Computed values

According to r2SCAN+rVV10, hexagonal ordered Sr0.5Ca0.5 (space group P-6m2, hexagonal) has an adhesion energy per unit area on α-Al2O3(0001) calculated with r2SCAN+rVV10 of 1.70 J m⁻² and a r2SCAN+rVV10 ratio of work of adhesion on sapphire(0001) to work of cohesion of 1.7.
At the r2SCAN+rVV10 level, orthorhombic GaPtCa (space group Pnma, orthorhombic) shows an adhesion energy per unit area on α-Al2O3(0001) calculated with r2SCAN+rVV10 of 2.00 J m⁻².